TlAl$_2$As$_3$ [#9], wavelength: 630, thickness: 600, diameter: 10, bias: 0.5, gap: HSE06, bands: semilocal
functional: a photodiode's simulation (drift-diffusion, with HSE06's gap and AMSET on r2SCAN's bands)
photodiode 3 dB bandwidth: 65.16 GHz
quantum efficiency η at λ = 630 nm: 99 %
efficiency-bandwidth product: 64.20 GHz
saturation current density J$_{sat}$: 10650.9 A/cm²